Simulation summary

La2Ag2O2TeSe (space group No. 99) | HSE06 + SOC | intrinsic carrier density at 900 K 3.6e+14 cm⁻³
Er2TeS2 (space group No. 71) | HSE06+D3 | volume per atom 28 A^3/atom
NiPt2O6 (space group No. 162), at T = 300 K | r2SCAN+U | median mean free path (MFP) of heat-conducting phonons 56 nm | median velocity of the phonons responsible for heat conduction 2.5 km s⁻¹ | median lifetime of the phonons responsible for heat conduction 22 ps
Sr7Hf(BO3)6 (space group No. 148), hafnium-site vacancy (V_Hf) | r2SCAN with HSE06 band edges (remark: further charges may be stable) | ZPL (e⁻ capture at q = -3) 3.19 eV | lattice reorganization energy λ (e⁻ capture, initial q = -3) 1.50 eV | mean phonon energy Eph for capture of an electron by the -3 charge state 76 meV | classical electron capture barrier ΔEb (initial charge -3) 0.48 eV | photoluminescence peak energy for radiative recombination of a conduction-band electron with the defect in charge state -3 1.69 eV | emission FWHM at 300 K for electron capture in charge state -3 0.84 eV
KZn4P3 (space group No. 166) | r2SCAN + SOC (remark: The undoped crystal's own electrons and holes change the coefficient by 10 μV/K or more up to 10¹⁸ per cm³ at 600 K and up to 10¹⁹ at 900 K, and the second set's often at heavier doping and lower temperature too. Those values, of which some even have their sign reversed, hang on the gap, and on giving electrons and holes the same relaxation time. r2SCAN usually makes a gap too narrow. HSE06 gives these bands a gap of 1.17 eV) | σaa/τ at zero doping and T = 600 K 0.021 ×10¹⁸ per Ω m s | σaa/τ at zero doping and T = 900 K 0.38 ×10¹⁸ per Ω m s | ratio of c-axis electrical conductivity to relaxation time at 600 K without doping 0.0017 ×10¹⁸ per Ω m s | ratio of c-axis electrical conductivity to relaxation time at 900 K without doping 0.024 ×10¹⁸ per Ω m s
TiGeTe6 (space group No. 12), interstitial hydrogen (H_i) | DD-RSH-CAM (remark: further charges may be stable) | transition level ε(−/+) measured from the VBM 0.43 eV | transition level ε(−/+) measured down from the CBM 0.10 eV
Bi2SiO5 (space group Cmc21) | HSE06 | theoretical bandgap energy 4.0 eV
HfTiS3Se (space group No. 6), biaxially strained by +1.5% in the (100) plane, cell otherwise fixed | r2SCAN+D3(BJ) | theoretical bandgap energy 0.5 eV